Simulation summary

| formula | space group | functional | result |
|---|---|---|---|
| TaMnPt₁₄ | No. 123 | r2SCAN | magnitude of the Mn spin magnetic moment with spin-orbit coupling 4.06 μB |
| Sr₂CdAsP | No. 36 | r²SCAN+rVV10 | mh* (∥ a) 0.22 mₑ; b-axis hole mass mh,b 0.98 mₑ; hole effective mass along c 1.5 mₑ |
| ordered Ba₀.₈Sr₀.₂O | No. 87 | r2SCAN | shear elastic modulus 40 GPa; E 102 GPa |
| Ni₃PtCu₄ | No. 10 | optPBE-vdW | net magnetization 0.03 μB per atom |